{"formula": "rhombohedral Ba4SrO5", "sg": "R-3m, no. 166", "case": "bands: hse06, direction: fastest, kelvin: 600, field: 100, length: 50", "xc": "ensemble Monte Carlo (on r2SCAN's valleys corrected by HSE06)", "remark": "still rising where the simulation ends", "maximum drift velocity of electrons at 600 K [10⁷ cm/s]": 0.902}